Calculated properties

According to self-consistent phonons (a learned potential corrected by r²SCAN+rVV10, on DFT's structure as the potential relaxed it when warm), rock-salt CsF has a vibrational free energy at 300 K by SCPH in a potential corrected to r2SCAN of -59.2 meV per atom and an anharmonicity σ at 300 K by SCPH as relaxed by a learned potential corrected to r2SCAN+rVV10 of 0.37.

According to self-consistent phonons (a learned potential corrected by r²SCAN, on DFT's structure as the potential relaxed it when warm), cubic K$_{2}$Sn$_{2}$O$_{3}$ has a vibrational free energy at 300 K by SCPH in a potential corrected to r2SCAN of -9.1 meV per atom and an anharmonicity σ at 300 K by SCPH in a potential corrected to r2SCAN of 0.26.